Simulation summary

VMo2 (I4/mmm) was studied in r²SCAN, where its resistivity times mean free path along worst axis equals 8.49 ×10⁻¹⁶ Ω m². Electrons in Li8 O6 Pt1 (R-3) was studied in HSE06 + SOC, where its highest power factor over relaxation time (300 K) equals 18 ×10¹⁰ W/(m K² s), its highest power factor over relaxation time (600 K) equals 28 ×10¹⁰ W/(m K² s) and its highest power factor over relaxation time (900 K) equals 28 ×10¹⁰ W/(m K² s). Within r²SCAN, Au1 Cu2 Pt2 (Cmmm) is found to have an electrons per atom (filled shells, Pt 5d) of 9.0, a band centre from the Fermi level (filled shells, Pt 5d) of -3.03 eV, an electrons per atom (filled shells, Cu 3d) of 9.8, a band centre from the Fermi level (filled shells, Cu 3d) of -2.45 eV, an electrons per atom (filled shells, Au 5d) of 9.7 and a band centre from the Fermi level (filled shells, Au 5d) of -4.85 eV. Within r²SCAN with HSE06 band edges, a substitutional As impurity at the S site in La1 P1 S1 (Pnma) (4c site at fractional coordinates (0.01, 0.25, 0.31), growth optimized for forming this defect) is found to have a formation energy with Fermi level in mid gap of 1.15 eV. the MgPd(110)/AlSb(110) contact was studied in r²SCAN+rVV10 with HSE06 band edges (remark: this method failed a lab check: a barrier's change between two metals on one substrate), where its electron barrier equals 1.04 eV and its hole barrier equals 0.51 eV. Within r²SCAN, Al1 Ga5 Y1 (P4/mmm) is found to have a states at the Fermi level per eV per atom of its element (Y 4d) of 0.50, a states at the Fermi level per eV per atom of its element (Ga 4s) of 0.068, a states at the Fermi level per eV per atom of its element (Ga 4p) of 0.26 and a states at the Fermi level per eV per atom of its element (Al 3p) of 0.19. F6 Na1 Rb2 Ti1 (Immm) was studied in r²SCAN+U (remark: has imaginary modes), where its most imaginary phonon frequency equals -15 cm-1, its highest phonon frequency equals 578 cm-1 and its highest longitudinal phonon frequency at gamma equals 578 cm-1. Within PBEsol, Co4 Ir3 (R3m) is found to have a lattice constant a of 2.622 Å, a lattice constant c of 43.30 Å, a density of 15.70 g/cm³, a mean distance to the nearest neighbour of 2.510 Å, a shortest distance from Co to its first shell of neighbours of 2.436 Å and a longest distance from Co to its first shell of neighbours of 2.622 Å.